Computed values

Compound, Symmetry, Functional, Energy of formation [eV/atom]
rhombohedral ScInBr₆, R3, r²SCAN+rVV10, -1.5
tetragonal Tl₂AlF₅, P4/mmm, r²SCAN, -2.9